First-principles data

compound  space group  functional  remark  result
LiS$_2$Sb  C2/c  PBEsol  -  unit cell volume 314.9 Å³; number of formula units Z 4
ordered AlP$_{0.5}$Sb$_{0.5}$  P3m1  PBE  -  cell volume V 100.9 Å³; number of atoms in the cell 4
AlAs$_4$Ga$_3$N$_8$  P3m1  PBEsol  -  cell volume V 221.5 Å³; number of formula units Z 1
ordered Ba$_{0.5}$Sr$_{0.5}$In$_2$O$_4$  Pm  PBEsol  -  conventional cell volume (14 atoms) 211.7 Å³; volume per atom 15.12 Å³
CrCl$_2$·2H$_2$O  C2/m  r2SCAN+rVV10  -  conventional cell volume 223.4 Å³; number of atoms in the cell 18
PbZn2CdSe2Te2  Cm  r2SCAN  doubtful: this method may have relaxed the cell to another structure than the given one  unit cell volume (16 atoms) 468.4 Å³; volume per atom 29.27 Å³
AgHSe  Aem2  SCAN+rVV10  -  volume of the unit cell 238.6 Å³; number of atoms in the cell 12; volume per atom 19.88 Å³
Ni$_3$Ta$_4$  P6/mmm  PET-OMat-S (machine-learned potential)  -  cell volume V 103.5 Å³; number of formula units Z 1; volume per atom 14.78 Å³
Al$_2$InTe$_4$Tl  I422  r2SCAN+rVV10  -  unit cell volume 490.2 Å³; number of formula units Z 2
CoFeO$_3$  R3c  r2SCAN  doubtful  unit cell volume (hexagonal axes) 283.6 Å³; number of formula units Z 6; volume per atom 9.453 Å³
CuHfPSi  P4/nmm  PBEsol  -  unit cell volume (8 atoms) 116.4 Å³
AsBGaSb  Pmm2  OFR2  -  unit cell volume (Z = 1) 81.47 Å³
AlAsIn$_4$P$_4$  Imm2  PET-OMat-S (machine-learned potential)  -  unit cell volume 515.2 Å³; number of formula units Z 2; volume per atom 25.76 Å³
ordered BiSb$_{0.5}$As$_{0.5}$  R$\bar{3}$m  r2SCAN+rVV10  -  unit-cell volume (hexagonal axes, 12 atoms) 347.5 Å³
antimony selenide (Sb$_2$Se$_3$)  P2$_1$/c  r2SCAN+rVV10  -  unit cell volume (20 atoms) 573.0 Å³
nickel diarsenide (NiAs$_2$)  Fm$\bar{3}$m  PBEsol  -  cell volume (12 atoms) 193.3 Å³
O$_6$SnSr$_2$Zr  C2/m  MACE-MPA-0 (machine-learned potential)  -  conventional cell volume (Z = 2) 280.7 Å³; volume per atom 14.04 Å³
CN$_2$Ta$_2$Ti  P3m1  PBEsol  -  unit cell volume (Z = 1) 63.35 Å³; volume per atom 10.56 Å³
ordered Sr$_{0.5}$Ca$_{0.5}$TiO$_3$  Cmcm  PET-MAD-S 1.6 (machine-learned potential)  -  unit cell volume 461.5 Å³; number of atoms in the cell 40
Nd3Ga3Ge2O10S3  P-62c  revTPSS  -  unit cell volume 648.9 Å³; number of atoms in the cell 42
DyGaSn  P63/mmc  r2SCAN  -  volume of the conventional unit cell (12 atoms) 287.3 Å³; volume per atom 23.94 Å³
ordered Ba$_{0.5}$Sr$_{0.5}$Sc$_2$O$_4$  F$\bar{4}$3m  OFR2  -  unit cell volume (56 atoms) 809.3 Å³
copper(III) oxide (Cu$_2$O$_3$)  Pn$\bar{3}$m  PBEsol  -  unit-cell volume 100.3 Å³; number of atoms in the cell 10
PPd$_5$Ti  P4/mmm  HISS  -  cell volume (7 atoms) 102.9 Å³; volume per atom 14.70 Å³